DFT results

Task: estimate the r2SCAN+rVV10 result for TiAl(101) on top of ruthenium diboride-structured OsB2(110) (remark: this method failed its lab check).
Answer: separation work 4.18 J m-2, work of adhesion (capped at twice the metal surface energy) 4.09 J m-2 and contact angle 0 deg

Q: What does r2SCAN+U and HSE06 give for LuFe2O4 (space group Pm)?
A: The high-frequency dielectric constant is 6.92, the ε_ion is 22.2, the real part of the refractive index is 2.63, the double refraction is 1.179, the reflectivity below the band gap is 0.202 and the electronic part of the polarisability (αel) is 12.4 Å³ per formula unit.